crystal	symmetry	method	result
triclinic C2H4CuN8O2	P-1, #2	r²SCAN+rVV10	electric field gradient (EFG) V_zz at copper nuclei -16.8 ×10²¹ V/m²; electric field gradient asymmetry η at the copper nucleus 0.54; absolute value of eQV_zz/h at the copper nucleus 89.4 MHz; highest zero-field quadrupole resonance frequency of the Cu nuclei 46.8 MHz
rhombohedral Sr2YAsO6	R-3, #148	r2SCAN meta-GGA	electric field gradient (EFG) V_zz at arsenic nuclei 0.094 ×10²¹ V/m²; electric field gradient asymmetry η at the arsenic nucleus 0.00; absolute value of eQV_zz/h at the arsenic nucleus 0.710 MHz; highest zero-field quadrupole resonance frequency of the As nuclei 0.355 MHz; electric field gradient (EFG) V_zz at oxygen nuclei 8.91 ×10²¹ V/m²; electric field gradient asymmetry η at the oxygen nucleus 0.10
orthorhombic RaSrY4O8	Pmc21, #26	r2SCAN meta-GGA	electric field gradient (EFG) V_zz at radium nuclei -29.8 ×10²¹ V/m²; electric field gradient asymmetry η at the radium nucleus 0.75; electric field gradient (EFG) V_zz at strontium nuclei 2.93 ×10²¹ V/m²; electric field gradient asymmetry η at the strontium nucleus 0.47; absolute value of eQV_zz/h at the strontium nucleus 21.6 MHz; highest zero-field quadrupole resonance frequency of the Sr nuclei 3.54 MHz
monoclinic La8RhCu2	C2/m, #12	r2SCAN meta-GGA	electric field gradient (EFG) V_zz at rhodium nuclei -4.22 ×10²¹ V/m²; electric field gradient asymmetry η at the rhodium nucleus 0.74; electric field gradient (EFG) V_zz at copper nuclei -2.27 ×10²¹ V/m²; electric field gradient asymmetry η at the copper nucleus 0.51; absolute value of eQV_zz/h at the copper nucleus 12.1 MHz; highest zero-field quadrupole resonance frequency of the Cu nuclei 6.29 MHz
monoclinic AgP3S6	P2/c, #13	r²SCAN+rVV10	electric field gradient (EFG) V_zz at silver nuclei 6.33 ×10²¹ V/m²; electric field gradient asymmetry η at the silver nucleus 0.34
cubic Zn2Ge3O8	P4332, #212	r2SCAN meta-GGA	electric field gradient (EFG) V_zz at zinc nuclei 3.85 ×10²¹ V/m²; electric field gradient asymmetry η at the zinc nucleus 0.00; absolute value of eQV_zz/h at the zinc nucleus 11.3 MHz; highest zero-field quadrupole resonance frequency of the Zn nuclei 3.40 MHz; electric field gradient (EFG) V_zz at germanium nuclei -3.42 ×10²¹ V/m²; electric field gradient asymmetry η at the germanium nucleus 0.57
monoclinic Mn(SO4)(OH)·2H2O	P21/c, #14	r²SCAN+U+rVV10	electric field gradient (EFG) V_zz at sulfur nuclei 3.04 ×10²¹ V/m²; electric field gradient asymmetry η at the sulfur nucleus 0.39; absolute value of eQV_zz/h at the sulfur nucleus 5.10 MHz; highest zero-field quadrupole resonance frequency of the S nuclei 2.62 MHz
triclinic Sn(PO4)(OH)	P-1, #2	r2SCAN meta-GGA	electric field gradient (EFG) V_zz at hydrogen nuclei 3.49 ×10²¹ V/m²; electric field gradient asymmetry η at the hydrogen nucleus 0.15; absolute value of eQV_zz/h at the hydrogen nucleus 0.241 MHz; highest zero-field quadrupole resonance frequency of the H nuclei 0.190 MHz; electric field gradient (EFG) V_zz at phosphorus nuclei 1.64 ×10²¹ V/m²; electric field gradient asymmetry η at the phosphorus nucleus 0.17
monoclinic CdIn2Cl2F2	C2/m, #12	r²SCAN+rVV10	electric field gradient (EFG) V_zz at cadmium nuclei 2.81 ×10²¹ V/m²; electric field gradient asymmetry η at the cadmium nucleus 0.68; electric field gradient (EFG) V_zz at indium nuclei -7.62 ×10²¹ V/m²; electric field gradient asymmetry η at the indium nucleus 0.47; absolute value of eQV_zz/h at the indium nucleus 142 MHz; highest zero-field quadrupole resonance frequency of the In nuclei 23.3 MHz
hexagonal Y3Ag5	P-62m, #189	r2SCAN meta-GGA	electric field gradient (EFG) V_zz at yttrium nuclei 4.05 ×10²¹ V/m²; electric field gradient asymmetry η at the yttrium nucleus 0.24
orthorhombic VFe2Ir5	Fmm2, #42	r2SCAN meta-GGA	electric field gradient (EFG) V_zz at vanadium nuclei -2.21 ×10²¹ V/m²; electric field gradient asymmetry η at the vanadium nucleus 0.90; absolute value of eQV_zz/h at the vanadium nucleus 2.78 MHz; highest zero-field quadrupole resonance frequency of the V nuclei 0.544 MHz; electric field gradient (EFG) V_zz at iron nuclei 3.18 ×10²¹ V/m²; electric field gradient asymmetry η at the iron nucleus 0.40
orthorhombic BaAuZn2Ga	Imm2, #44	r2SCAN meta-GGA	electric field gradient (EFG) V_zz at barium nuclei -2.37 ×10²¹ V/m²; electric field gradient asymmetry η at the barium nucleus 0.56; absolute value of eQV_zz/h at the barium nucleus 13.5 MHz; highest zero-field quadrupole resonance frequency of the Ba nuclei 7.12 MHz; electric field gradient (EFG) V_zz at gallium nuclei -2.54 ×10²¹ V/m²; electric field gradient asymmetry η at the gallium nucleus 0.04